DFT results

Compound & Symmetry & Theory & Result \\
\hline
hP12-WB2 & P63/mmc & r²SCAN & unit cell volume (Z = 4) 109.6 Å³; volume per atom 9.130 Å³ \\
LiCa$_2$CeSeS$_3$ & Amm2 & r²SCAN & unit cell volume 379.7 Å³; number of formula units Z 2; volume per atom 23.73 Å³ \\
TiSnGe4O12 & C2 & vdW-DF-C09 & unit cell volume 476.1 Å³; number of atoms in the cell 36 \\
PbMg$_3$SeTe$_3$ & P3m1 & LDA & unit cell volume 269.1 Å³; number of formula units Z 1 \\
SrCaCd$_2$ & Fm$\bar{3}$m & LDA & unit cell volume 443.1 Å³; number of formula units Z 4; volume per atom 27.69 Å³ \\
Pt$_3$Pd$_2$Ni$_2$ & R3m & MACE-MPA-0 (machine-learned potential) & unit cell volume (hexagonal axes) 304.0 Å³; number of formula units Z 3 \\
SnMoGe$_2$ & Pmc2$_1$ & r²SCAN & unit cell volume 164.1 Å³; number of formula units Z 2 \\
HgCrO$_4$ & Pmn2$_1$ & r2SCAN+U & unit cell volume (Z = 2) 176.2 Å³; volume per atom 14.68 Å³ \\
cubic CaTiO$_3$ & - & r²SCAN & unit cell volume (5 atoms) 57.17 Å³ \\
Ba2I3Br & P-3m1 & optB88-vdW & unit cell volume (6 atoms) 237.0 Å³; volume per atom 39.49 Å³ \\
AuAlSn$_2$ & P$\bar{3}$m1 & WC & unit cell volume 92.32 Å³; number of atoms in the cell 4; volume per atom 23.08 Å³ \\
CuAu-I-type Ga$_2$SbAs & - & CHGNet 0.3.0 (machine-learned potential) & unit cell volume 106.9 Å³; number of formula units Z 1 \\
Y5Si3N9 & Cmce & r²SCAN & unit cell volume (Z = 8) 1718 Å³; volume per atom 12.63 Å³ \\
NiIrPt$_3$Cu$_9$Ga$_2$ & Pm & r2SCAN+rVV10 & unit cell volume 200.6 Å³; number of formula units Z 1; volume per atom 12.54 Å³ \\
InSnSb & F$\bar{4}$3m & OFR2 & unit cell volume (12 atoms) 359.8 Å³ \\
CsVO$_3$ & Pbcm & r²SCAN & unit cell volume (Z = 4) 388.2 Å³ \\